Computed values

According to DFT-PBE, AlB2-type ZrB₂ has a softest optical mode frequency at q = 0 (negative if unstable) of 451.1 1/cm.